With r2SCAN+SOC, we obtain for Au2 Ge1 Hg1 Te4 (space group I-42m) (-1% uniaxial strain along [100]) a density of states within about 0.2 eV of the Fermi level of 0.099 states/eV per atom.

Calculations on Mo2W5 (space group R-3m) (on the lattice of Ta2W5) with PBEsol yield a density of states within about 0.2 eV of the Fermi level of 0.519 states/eV per atom, a shear modulus (Hill average) of 129.4 GPa, a Young's modulus (Hill average) of 334.2 GPa, an elastic constant C11 of 435.4 GPa, an elastic constant C12 of 178.8 GPa and an elastic constant C13 of 190.1 GPa.

Calculations on TaTiGe (space group I4/mmm) with HSE06 yield a density of states within about 0.2 eV of the Fermi level of 0.393 states/eV per atom, a shear modulus (Hill average) of 74.91 GPa, a Young's modulus (Hill average) of 197.5 GPa, an elastic constant C11 of 252.7 GPa, an elastic constant C12 of 158.6 GPa and an elastic constant C13 of 115.7 GPa.

Calculations on Hf2TiVN4 (space group R-3m) with PBEsol yield a density of states within about 0.2 eV of the Fermi level of 0.472 states/eV per atom, a shear modulus (Hill average) of 174.2 GPa, a Young's modulus (Hill average) of 434.2 GPa, an elastic constant C11 of 497.4 GPa, an elastic constant C12 of 160.3 GPa and an elastic constant C13 of 193.5 GPa.

With vdW-DF3-opt1, we obtain for Sr2CoAuIn4 (space group Amm2) a density of states within about 0.2 eV of the Fermi level of 0.625 states/eV per atom.

Calculations on Al1 Ga1 N1 P1 (space group P-4m2) with r²SCAN yield a density of states within about 0.2 eV of the Fermi level of 0.060 states/eV per atom.

With PBEsol, we obtain for Zr3Ag3Cu2 (space group P-62m) a density of states within about 0.2 eV of the Fermi level of 1.076 states/eV per atom, a shear modulus (Hill average) of 32.30 GPa, a Young's modulus (Hill average) of 88.97 GPa, an elastic constant C11 of 180.9 GPa, an elastic constant C12 of 89.46 GPa and an elastic constant C13 of 112.8 GPa.

Calculations on Al1 Ga1 Zn2 (space group C2/m) (-2.4% biaxial strain in the (001) plane) with r²SCAN (remark: doubtful: the k-mesh, or the interpolation on it, may be too coarse) yield a density of states within about 0.2 eV of the Fermi level of 0.261 states/eV per atom and a mean Fermi velocity of 14.59 10⁵ m/s.